TM run on CaMgAg2Al2 [P-3m1] finished: electronic DOS in a window of about ±0.2 eV centered on the Fermi energy = 0.419 states/eV per atom